Simulation summary

GGA-PBEsol predicts that the (010) surface of Mg4La2PtPd (Amm2) (8.5 Å film) has a D(E) averaged from about 0.2 eV below to about 0.2 eV above E_F of 0.776 states/eV per atom.

r²SCAN predicts that ZrVW (No. 129) has a volume of 17.2 Å^3/atom.

r²SCAN+rVV10 with HSE06 band edges gives the point defect Li_Hg in CsLiHgTe₂ (No. 119) (remark: further charges may be stable) an ε(+1/-1) − E_v of 0.05 eV and an E_c − ε(+1/-1) of 1.45 eV.

r²SCAN+U+rVV10 shifted to the HSE06 gap predicts that CsCdMnCl₆ (No. 5) has a calculated absorption edge offset above E_g of 0.05 eV, a lowest photon energy with direct absorption coefficient α_dir ≥ 10 μm⁻¹ of 2.85 eV, a direct-transition absorption coefficient α(589 nm) of 1.2 per μm and an ideal solar conversion efficiency of a 0.5 micron thick PV cell without phonon-assisted absorption of 12.8 %.